Calculated properties

zinc-blende Si₀.₅Ge₀.₅, complex formed by a F interstitial defect and a Ge monovacancy, ordered alloy phase by HSE06 (remark: v_Ge–F_i can rearrange into a lower defect; v_Ge(-1) can rearrange into a lower defect; F_i can rearrange into a lower defect) => binding energy (positive if they attract) (v_Ge(-1) + F_i(-1) → v_Ge–F_i(-2)) 2.36 eV
ordered Hf₀.₅Zr₀.₅O₂ in Pc, no. 7, complex formed by an Y atom occupying a Hf lattice site and a Mg atom occupying a Hf lattice site, ordered alloy phase by r²SCAN (remark: the host may rearrange around Mg_Hf–Y_Hf(+1); Mg_Hf–Y_Hf can rearrange into a lower defect; the host may rearrange around Mg_Hf(+1); a lower state of Mg_Hf(+1) may be missing) => binding energy (positive if they attract) (Mg_Hf(+1) + Y_Hf(0) → Mg_Hf–Y_Hf(+1)) 0.88 eV
monoclinic ZrO2 in P21/c, Ca on Zr's site next to Ga on Zr's site by HSE06 (remark: the host may rearrange around Ca_Zr–Ga_Zr(-1); the host may rearrange around Ca_Zr(0); a level of Ca_Zr–Ga_Zr may be missing) => binding energy (positive if they attract) (Ca_Zr(0) + Ga_Zr(-1) → Ca_Zr–Ga_Zr(-1)) 1.10 eV
corundum (Al₂O₃), complex formed by a Zr atom occupying an Al lattice site and a Hf atom occupying an Al lattice site by PBE0 => binding energy (positive if they attract) (Hf_Al(+1) + Zr_Al(+1) → Hf_Al–Zr_Al(+2)) -0.34 eV, binding energy (positive if they attract) (Hf_Al(+1) + Zr_Al(0) → Hf_Al–Zr_Al(+1)) 0.68 eV, binding energy (positive if they attract) (Hf_Al(0) + Zr_Al(0) → Hf_Al–Zr_Al(0)) 1.61 eV, binding energy (positive if they attract) (Hf_Al(0) + Zr_Al(-1) → Hf_Al–Zr_Al(-1)) 2.21 eV, binding energy (positive if they attract) (Hf_Al(-1) + Zr_Al(-1) → Hf_Al–Zr_Al(-2)) 1.85 eV
HfSiO₄ in I4₁/amd, no. 141, complex formed by a Hf monovacancy and a P atom occupying a Si lattice site by HSE06 (remark: the host may rearrange around P_Si–v_Hf(+1); P_Si–v_Hf can rearrange into a lower defect) => binding energy (positive if they attract) (P_Si(+1) + v_Hf(0) → P_Si–v_Hf(+1)) 0.56 eV
diamond cubic Si, complex formed by a substitutional S impurity and a substitutional Au impurity by r²SCAN => binding energy (positive if they attract) (Au_Si(0) + S_Si(+1) → Au_Si–S_Si(+1)) 1.61 eV, binding energy (positive if they attract) (Au_Si(-1) + S_Si(+1) → Au_Si–S_Si(0)) 1.78 eV, binding energy (positive if they attract) (Au_Si(-1) + S_Si(0) → Au_Si–S_Si(-1)) 1.60 eV
beta-Ga2O3 in C2/m, Al on Ga's site next to In on Ga's site by HSE06 => binding energy (positive if they attract) (Al_Ga(0) + In_Ga(0) → Al_Ga–In_Ga(0)) 0.03 eV
monoclinic HfO2 in P21/c, Nb on Hf's site next to a vacancy of Hf by r²SCAN (remark: Nb_Hf–v_Hf can rearrange into a lower defect; v_Hf(-4) may not be converged) => binding energy (positive if they attract) (Nb_Hf(+1) + v_Hf(-4) → Nb_Hf–v_Hf(-3)) 1.34 eV
2H-AlN, complex formed by a N monovacancy and a Zn atom occupying an Al lattice site by PBE0 => binding energy (positive if they attract) (Zn_Al(0) + v_N(+2) → Zn_Al–v_N(+2)) 2.53 eV, binding energy (positive if they attract) (Zn_Al(-1) + v_N(+2) → Zn_Al–v_N(+1)) 2.03 eV, binding energy (positive if they attract) (Zn_Al(-1) + v_N(+1) → Zn_Al–v_N(0)) 1.50 eV, binding energy (positive if they attract) (Zn_Al(-1) + v_N(0) → Zn_Al–v_N(-1)) 0.86 eV, binding energy (positive if they attract) (Zn_Al(-1) + v_N(-1) → Zn_Al–v_N(-2)) 0.19 eV
α-GaN, complex formed by a Ga monovacancy and a Mg atom occupying a Ga lattice site by HSE06 (remark: Mg_Ga–v_Ga can rearrange into a lower defect) => binding energy (positive if they attract) (Fermi level at mid-gap) -0.14 eV
wurtzite ZnO in P63mc, S on O's site next to a vacancy of Zn by PBE0 (remark: S_O–v_Zn can rearrange into a lower defect) => binding energy (positive if they attract) (S_O(0) + v_Zn(+1) → S_O–v_Zn(+1)) 2.93 eV, binding energy (positive if they attract) (S_O(0) + v_Zn(0) → S_O–v_Zn(0)) 2.22 eV, binding energy (positive if they attract) (S_O(0) + v_Zn(-2) → S_O–v_Zn(-2)) 0.69 eV
cubic diamond (C), Sn-vacancy complex by HSE06 => binding energy (positive if they attract) (Sn_C(0) + v_C(+2) → Sn_C–v_C(+2)) 9.22 eV, binding energy (positive if they attract) (Sn_C(0) + v_C(+1) → Sn_C–v_C(+1)) 9.49 eV, binding energy (positive if they attract) (Sn_C(0) + v_C(0) → Sn_C–v_C(0)) 9.56 eV, binding energy (positive if they attract) (Sn_C(0) + v_C(-1) → Sn_C–v_C(-1)) 9.53 eV, binding energy (positive if they attract) (Sn_C(0) + v_C(-2) → Sn_C–v_C(-2)) 11.22 eV